Computed values

At the r2SCAN+rVV10 level, Sc3Te4 (C2/m) shows a ρ × λ (worst axis) of 210 ×10⁻¹⁶ Ω m².

At the r2SCAN level, Ba2Zn5Si3 (P4mm) shows a n(Ba 5p) per atom summed over filled states of 6.0, a mean energy of the filled barium 5p states measured from the Fermi level of -13.27 eV, a n(Zn 3d) per atom summed over filled states of 10, a mean energy of the filled zinc 3d states measured from the Fermi level of -7.37 eV, a n(Si 3p) per atom summed over filled states of 3.9 and a mean energy of the filled silicon 3p states measured from the Fermi level of -2.59 eV.

At the r2SCAN level, FeCo3Al2 (P-3m1) shows a heat of formation of -0.41 eV/atom.

According to r2SCAN+D3(BJ), a freestanding sheet of Hf2TiSnS8 (C2/m) (1 layer) has an energy of cleavage of 0.33 J/m^2.

At the HSE06 level, CaIr4Si2 (P42/mnm) shows a D(E) averaged from about 0.4 eV below to about 0.4 eV above EF of 0.381 states/eV per atom.

According to r2SCAN, PrPtSi (I41md) has an ωp of 3.44 eV, a root-mean-square Fermi velocity of 3.82 ×10⁵ m/s, a product of electrical resistivity ρ and carrier mean free path λ of 18.0 ×10⁻¹⁶ Ω m², a smallest principal plasma frequency of 3.30 eV, a ħω_p (max) of 3.51 eV and a figure of merit ρλ along the optimal transport axis of 16.9 ×10⁻¹⁶ Ω m².

At the r2SCAN+rVV10 shifted to the HSE06 gap level, Li3PmHo2Te6 (C2/m) (remark: 4f levels left out) shows a computed E_onset − Eg of 1.25 eV, a photon energy at which the direct absorption coefficient reaches 10 μm⁻¹ of 2.82 eV, an α_dir(589 nm) of 0.00 per μm and a η_max of an ideal 0.5 μm thick solar cell (direct transitions only) of 4.7 %.

At the r2SCAN+rVV10 level, In30.5Mg11.9O57.6 glass (remark: a learned potential made the glass; this method failed its lab check; its conductivities tend to be low) shows a κAF(600 K) of 0.920 W m-1 K-1.

According to r2SCAN+rVV10 with HSE06 band edges, Pmmn Ag3Sn(001) on R3c LiNbO3(11-20) (remark: this method failed a lab check: a barrier's change between two metals on one substrate) has an electron Schottky barrier of 0.358 eV and a hole Schottky barrier of 4.68 eV.

At the r2SCAN level, Na2Dy2B2TeO10 (P21/c) (at 300 K) shows a cutoff frequency for 50% of the phonon heat transport in 100 nm grains of 63 1/cm and a cutoff frequency for 90% of the phonon heat transport in 100 nm grains of 205 1/cm.

According to r2SCAN+U, Sr3Fe2MoO9 (P21/c) has a heat of formation of -2.52 eV/atom.

According to r2SCAN+rVV10 with HSE06 band edges, a calcium chloride (010) [Pnnm]/boron nitride (0001) [P63/mmc] junction has a hole barrier from the film into the substrate of -2.04 eV and an electron barrier from the substrate into the film of -0.511 eV.